DFT results

Y2InSn (#11)
functional: r2SCAN meta-GGA
colour parameter L*: 71
CIELAB a* (+ red, − green): 0.00
CIELAB b*: 0.00
C* (CIELAB color): 0.00

La4P2SeBr (P2/m)
functional: r2SCAN+rVV10
colour parameter L*: 43
CIELAB a* (+ red, − green): -4
CIELAB b*: -18
C* (CIELAB color): 18